C4H14N2O10S2V (space group P-1) / r2SCAN+U+rVV10 shifted to the HSE06 gap / principal refractive index at 589 nm (30° from b): 1.58 / n (λ = 589 nm, E at 4° to a): 1.60 / index of refraction at 589 nm for light polarized 11° from the c-axis: 1.65
Ca2HfTiO6 (space group P2_1/c) / r2SCAN shifted to the HSE06 gap / n (λ = 589 nm, E nearly ⊥ ab): 2.13 / n (λ = 589 nm, E at 8° to a): 2.13 / refractive index along the b axis at 589 nm: 2.14
MgV2O4 (space group Pbcm) / r2SCAN+U shifted to the HSE06 gap / refractive index n along [100] at λ = 589 nm: 2.32 / refractive index along the b axis at 589 nm: 2.29 / refractive index nc at 589 nm: 2.34
Tl4VF7 (space group C2/m) / r2SCAN+U shifted to the HSE06 gap / refractive index along the b axis at 589 nm: 1.78 / n (λ = 589 nm, E at 49° to a): 1.84 / index of refraction at 589 nm for light polarized 39° from the c-axis: 1.86
Li6HfTi2N6 (space group P-3) / r2SCAN shifted to the HSE06 gap / ordinary index no at 589 nm (E ⊥ c): 3.01 / refractive index nc at 589 nm: 2.45
Sr2ZnCoO2Se2 (space group P3m1) / r2SCAN shifted to the HSE06 gap / ordinary index no at 589 nm (E ⊥ c): 2.23 / refractive index nc at 589 nm: 2.04
C5H4N2O3S2 (space group P-1) / r2SCAN+rVV10 shifted to the HSE06 gap / index of refraction at 589 nm for light polarized 45° from the c-axis: 1.60 / n (λ = 589 nm, E at 37° to a): 2.19 / principal refractive index at 589 nm (30° from b): 2.28
KPbBrF2 (space group Cmcm) / r2SCAN shifted to the HSE06 gap + SOC / refractive index n along [100] at λ = 589 nm: 1.90 / refractive index along the b axis at 589 nm: 1.85 / refractive index nc at 589 nm: 1.89
KAuO2 (space group Pmmm) / r2SCAN shifted to the HSE06 gap / refractive index n along [100] at λ = 589 nm: 2.37 / refractive index along the b axis at 589 nm: 1.78 / refractive index nc at 589 nm: 2.16
CsCdInF6 (space group Imma) / r2SCAN shifted to the HSE06 gap / refractive index n along [100] at λ = 589 nm: 1.47 / refractive index along the b axis at 589 nm: 1.46 / refractive index nc at 589 nm: 1.47
SrAg2PbBr6 (space group R-3) / r2SCAN+rVV10 shifted to the HSE06 gap / ordinary index no at 589 nm (E ⊥ c): 2.08 / refractive index nc at 589 nm: 2.12
HoBi2O4Br (space group P4/mmm) / r2SCAN shifted to the HSE06 gap / ordinary index no at 589 nm (E ⊥ c): 2.39 / refractive index nc at 589 nm: 2.30
KCeMo2O8 (space group P-3m1) / r2SCAN+U shifted to the HSE06 gap / ordinary index no at 589 nm (E ⊥ c): 1.78 / refractive index nc at 589 nm: 1.83
C14H28CoNa2O20 (space group P-1) / r2SCAN+U+rVV10 shifted to the HSE06 gap / n (λ = 589 nm, E at 46° to a): 1.56 / principal refractive index at 589 nm (36° from b): 1.80 / index of refraction at 589 nm for light polarized 37° from the c-axis: 1.82
CsOsF8 (space group P4/nmm) / r2SCAN shifted to the HSE06 gap / ordinary index no at 589 nm (E ⊥ c): 1.73 / refractive index nc at 589 nm: 1.70
K2BaCeO4 (space group P2/m) / r2SCAN shifted to the HSE06 gap / index of refraction at 589 nm for light polarized 39° from the c-axis: 1.80 / refractive index along the b axis at 589 nm: 1.89 / n (λ = 589 nm, E at 19° to a): 1.97